Calculated properties

crystal, space group, case, method, result
monoclinic Fe2NpGe2, C2/m, -, r2SCAN, largest spin magnetic moment in an atom-centered sphere 3.73 μ_B
orthorhombic RhGaCa2O5, Cmc2_1, -, r2SCAN, E_above_hull 28 meV/atom; E_coh per atom 5.26 eV/atom; crystallographic density D_x 5.24 g cm⁻³
half-Heusler RhThSb, -, "(100) surface, half a plane of Rh termination above ThSb", r²SCAN+rVV10, surface formation energy 1.33 J/m²
monoclinic CrBi4S7, C2/m, -, r2SCAN, calculated fundamental gap including spin–orbit effects 0.00 eV
monoclinic Cs6H5Br, C2/m, -, r²SCAN + SOC, r2SCAN band gap with spin-orbit coupling 3.23 eV
cubic AlMnFe2, F-43m, -, r2SCAN, absorptive part of the interband relative permittivity at 3 eV 14; absorptive part of the interband relative permittivity at 5 eV 6.1
YCu4Ge2, Cmmm, -, r2SCAN, closest Cu–Ge contact distance 2.38 angstrom; closest Y–Ge contact distance 3.10 angstrom
TaWO5, C2/c, -, r²SCAN+U shifted to the HSE06 gap, calculated absorption threshold measured from the band-gap energy 1.40 eV; direct absorption onset at α = 10 μm⁻¹ 3.21 eV; direct-transition absorption coefficient α(589 nm) 0.88 per μm; maximum theoretical PV efficiency for a 0.5-micrometer-thick absorber (direct absorption only) 13.1 %